Calculated properties

Formula; Symmetry; Method; Computed max. energy gap near E_F [eV]; Computed occupied-unoccupied gap [eV]
Ba2LaNbO6 (barium lanthanum niobium oxide); R-3, #148; DD-r2SCANH; 5.365; 5.365